Simulation summary

VMnCo4Si2 (#166)
functional: r²SCAN
formation enthalpy: -0.49 eV per atom

Fe6Si2N (#139)
functional: r²SCAN
formation enthalpy: -0.10 eV per atom

Co2GaGe (#123)
functional: r²SCAN
formation enthalpy: -0.06 eV per atom

Bi4O3(BO3)2 (P21/c)
functional: r²SCAN+D4
formation enthalpy: -1.81 eV per atom

paracelsian-type SrGa2Si2O8
functional: r²SCAN
formation enthalpy: -2.78 eV per atom

LiLaTiO4 (#129)
functional: r²SCAN
formation enthalpy: -3.31 eV per atom

Ag2RhCl6 (#148), 2D form, 1-layer slab
functional: r²SCAN+D3(BJ)-ATM+SOC
formation enthalpy: -0.68 eV per atom

C7H6INO4S (P21/c)
functional: r²SCAN+rVV10
formation enthalpy: -0.34 eV per atom

LaTa2Si2C (#123)
functional: RPA@r²SCAN
formation enthalpy: -0.60 eV per atom

Mn15O16 (#141)
functional: r²SCAN+U
formation enthalpy: -1.98 eV per atom

Na3NpF7 (Cm)
functional: r²SCAN+U
formation enthalpy: -3.44 eV per atom

Ca6SSe5 (#12)
functional: PBEsol
formation enthalpy: -2.08 eV per atom